DFT results

r2SCAN predicts that a random solid solution of In0.25Sc0.75TaO4 [P2/c, No. 13] has an E_f of -3.3 eV atom⁻¹.